{"formula": "barium tetragermanate-type BaSi4O9", "sg": "P321", "case": "CB electrons", "xc": "HSE06 with spin–orbit coupling", "Seebeck coefficient (1e+18 cm⁻³ doping, 900 K) [μV/K]": -602, "Seebeck coefficient (1e+19 cm⁻³ doping, 900 K) [μV/K]": -405, "Seebeck coefficient (1e+20 cm⁻³ doping, 900 K) [μV/K]": -219, "Seebeck coefficient (1e+21 cm⁻³ doping, 900 K) [μV/K]": -93}
{"formula": "orthorhombic CoHf5(111) slab", "sg": "Cmcm", "case": "spin-restricted", "xc": "r²SCAN", "remark": "perhaps lowered by a distortion", "surface energy σ [J m⁻²]": 2.04}
{"formula": "hexagonal Mg6YCa2", "sg": "P6/mmm", "xc": "r²SCAN", "width of the energy range where the principal components of Re ε differ in sign [eV]": 0.00, "average imaginary part of the interband relative permittivity (800–2500 nm)": 34}
{"formula": "rhombohedral Y2C (0001)/rhombohedral InGaZnO4 (11-20)", "xc": "r²SCAN+rVV10", "remark": "this method failed a lab check: work of separation", "work per unit area to separate the interface into two free surfaces [J m⁻²]": 3.16}
{"formula": "tetragonal ordered AlSb0.5As0.5", "sg": "P-4m2", "case": "Mg-on-Al substitution, in the growth regime where the defect forms most readily", "xc": "r²SCAN+rVV10 with HSE06 band edges", "remark": "further charges may be stable", "energy of formation for net charge -1 with the electron chemical potential at the VBM [eV]": 1.18}
{"formula": "CuUBr6", "sg": "C2", "xc": "r²SCAN+rVV10 shifted to the HSE06 gap", "theoretical offset of the absorption onset above the band gap [eV]": 0.06, "absorption threshold for vertical transitions at α = 10 μm⁻¹ [eV]": 1.95, "absorption coefficient at 589 nm from direct transitions [per μm]": 18, "theoretical maximum power conversion efficiency of a 0.5 μm thick solar cell from direct absorption [%]": 24.1}
{"formula": "ε-ferric oxyhydroxide", "xc": "r²SCAN+U", "Pugh's ductility index (B/G)": 1.60, "longitudinal wave speed c_L [km/s]": 7.76, "transverse sound velocity [km/s]": 4.53, "v_m [km/s]": 5.03, "Debye temperature [K]": 738, "minimal lattice thermal conductivity (k_min) [W m-1 K-1]": 2.3}
{"formula": "tetragonal Ag3Zr2", "sg": "P4/nmm", "case": "biaxially strained by -1% in the (100) plane", "xc": "GGA-PBEsol", "lowest optical phonon frequency at Γ (imaginary shown as negative) [cm-1]": 55.63}
{"formula": "tetragonal GaInCu2Te4(001) slab", "sg": "I-42m", "case": "half a plane of Cu termination above 2 Te", "xc": "r²SCAN+rVV10", "directionally averaged tensile surface stress [N/m]": 0.1}
{"formula": "Cs2Y2SeS3", "sg": "P3m1", "xc": "r²SCAN+rVV10", "volume per atom [Å³/atom]": 29.4}
{"formula": "BaMg4Ge2Si", "sg": "P4/mmm", "xc": "r²SCAN", "CIE L*": 77, "a*": -1, "CIELAB b*": -4, "C*": 4}
{"formula": "orthorhombic CaNaAsO4", "sg": "Pnma", "case": "at a temperature of 300 K", "xc": "r²SCAN", "lattice thermal conductivity [W m-1 K-1]": 3.7, "k_L (no isotope scattering) [W m-1 K-1]": 3.7, "lattice thermal conductivity κ_L for 100 nm grains [W m-1 K-1]": 2.8, "phonon thermal diffusivity [mm²/s]": 1.7, "C_V [MJ/(m³ K)]": 2.23, "heat-capacity-weighted anharmonic linewidth-to-frequency ratio in percent": 2.6}
{"formula": "delafossite copper tantalum nitride", "xc": "r²SCAN", "crystal density [g/cm^3]": 9.15, "energy relative to competing phases [meV atom⁻¹]": 149, "cohesive energy E_c [eV/atom]": 6.06}
{"formula": "triclinic CsPuS2O8", "sg": "P-1", "xc": "r²SCAN", "magnetization M [Bohr magnetons per atom]": 0.42}
{"formula": "monoclinic ScAuSrSe3", "sg": "P21/m", "xc": "r²SCAN", "energy above the ground-state hull [meV atom⁻¹]": 66, "cohesive energy E_c [eV/atom]": 4.38, "crystal density [g/cm^3]": 6.48, "formation energy E_f calculated with spin–orbit coupling (SOC) [eV/atom]": -1.578}
{"formula": "trigonal NaKFrSb", "sg": "P-3m1", "xc": "r²SCAN+rVV10 shifted to the HSE06 gap", "long-wavelength limit of the optical refractive index n_∞": 2.66, "ion-clamped dielectric constant": 7.06, "refractive index n (λ = 589 nm)": 2.93, "birefringence in the long-wavelength limit": 0.074, "Δn(589 nm)": 0.131, "absorption threshold for vertical transitions at α = 1 μm⁻¹ [eV]": 1.01}
{"formula": "Rb2ZrBr6", "sg": "Fm-3m", "xc": "r²SCAN+D3(BJ)", "theoretical smallest valence-to-conduction band gap at the same k-point [eV]": 3.054}
{"formula": "tetragonal Li2Au2La", "sg": "I4/mmm", "xc": "TM", "volume per atom [Å³/atom]": 20.6}
{"formula": "La2CuSn", "sg": "P21/m", "xc": "r²SCAN", "magnetization M [Bohr magnetons per atom]": 0.24}
{"formula": "rhombohedral PtRbF6", "sg": "R-3m", "xc": "GGA-PBEsol", "modulus of rigidity (Hill average) [GPa]": 6.43, "E_VRH [GPa]": 16.95, "ν_VRH": 0.318, "longitudinal acoustic velocity (polycrystalline average) [km/s]": 2.206, "isotropic aggregate V_S [km/s]": 1.140, "elastic-constant Debye temperature T_D [K]": 149.1}
{"formula": "rhombohedral W3MoBa6O18", "sg": "R3", "xc": "HSE06+BSE", "binding energy E_b of the lowest-energy direct exciton [eV]": 1.647, "refractive index n at 589 nm with electron-hole interaction": 2.087}
{"formula": "tetragonal gadolinium vanadate (GdVO4)", "sg": "P4/nbm", "case": "uniaxial strain ∥ [110]: -1%", "xc": "r²SCAN", "magnetization M [Bohr magnetons per atom]": 1.17}
{"formula": "monoclinic SnLa4PS2", "sg": "P2/m", "xc": "r²SCAN+rVV10", "stiffness coefficient c46 [GPa]": 20.5}
{"formula": "monoclinic RhPdBi4", "sg": "P2/m", "xc": "r²SCAN+D3(BJ)-ATM", "DOS within ~0.4 eV of E_F [states/eV per atom]": 0.286}